When In3AlP4 (space group I-42m) is calculated with r2SCAN+rVV10, the unit cell volume (16 atoms) is 385.1 Å³.